With r2SCAN+rVV10 with HSE06 band edges, we obtain for P6̄m2 NbN (101̄0) on Pn3̄m SiC₂N₄ (100) (remark: this method failed a lab check: a barrier's change between two metals on one substrate) an n-type Schottky barrier of 3.80 eV and a p-type Schottky barrier of 1.76 eV.
With DFT-r2SCAN, we obtain for Ag₃Br₄Na (I4̄2m, no. 121) a band gap E_g neglecting spin-orbit coupling (r2SCAN) of 2.09 eV.